Calculations on Er3Cu4Sn4 (C2/m, #12) with r2SCAN yield a states at the Fermi level per eV per atom of its element (Er 5d) of 0.36, a states at the Fermi level per eV per atom of its element (Cu 3d) of 0.066, a states at the Fermi level per eV per atom of its element (Sn 5s) of 0.012 and a states at the Fermi level per eV per atom of its element (Sn 5p) of 0.17.
With r2SCAN, we obtain for ScGaSn2 (P4/mmm, #123) a states at the Fermi level per eV per atom of its element (Sc 3d) of 0.60, a states at the Fermi level per eV per atom of its element (Ga 4s) of 0.082, a states at the Fermi level per eV per atom of its element (Ga 4p) of 0.21, a states at the Fermi level per eV per atom of its element (Sn 5s) of 0.081 and a states at the Fermi level per eV per atom of its element (Sn 5p) of 0.29.
Calculations on YCu6O8Br (Fm-3m, #225) with r2SCAN yield a states at the Fermi level per eV per atom of its element (Y 4d) of 0.009, a states at the Fermi level per eV per atom of its element (Cu 3d) of 0.13, a states at the Fermi level per eV per atom of its element (Br 4p) of 0.026 and a states at the Fermi level per eV per atom of its element (O 2p) of 0.12.
With r2SCAN, we obtain for Sc3Sn (Pmmn, #59) a states at the Fermi level per eV per atom of its element (Sc 3d) of 0.49, a states at the Fermi level per eV per atom of its element (Sn 5s) of 0.005 and a states at the Fermi level per eV per atom of its element (Sn 5p) of 0.094.
Calculations on Ce2UNpN4 (P2/m) with r2SCAN yield a states at the Fermi level per eV per atom of its element (Ce 5d) of 0.43, a states at the Fermi level per eV per atom of its element (Ce 4f) of 1.17, a states at the Fermi level per eV per atom of its element (U 6d) of 0.20, a states at the Fermi level per eV per atom of its element (U 5f) of 1.46, a states at the Fermi level per eV per atom of its element (Np 6d) of 0.26 and a states at the Fermi level per eV per atom of its element (Np 5f) of 0.99.
With r2SCAN, we obtain for LaCu5Si3 (Cmcm, #63) a states at the Fermi level per eV per atom of its element (La 5d) of 0.54, a states at the Fermi level per eV per atom of its element (La 4f) of 0.14, a states at the Fermi level per eV per atom of its element (Cu 3d) of 0.14 and a states at the Fermi level per eV per atom of its element (Si 3p) of 0.51.
With r2SCAN+U, we obtain for Sr2TiTaO6 (P4/mmm, #123) a states at the Fermi level per eV per atom of its element (Sr 4d) of 0.019, a states at the Fermi level per eV per atom of its element (Ti 3d) of 0.78, a states at the Fermi level per eV per atom of its element (Ta 5d) of 0.36 and a states at the Fermi level per eV per atom of its element (O 2p) of 0.021.
With r2SCAN, we obtain for SrPdZn (Pnma, #62) a states at the Fermi level per eV per atom of its element (Sr 4d) of 0.44, a states at the Fermi level per eV per atom of its element (Pd 4d) of 0.12 and a states at the Fermi level per eV per atom of its element (Zn 3d) of 0.005.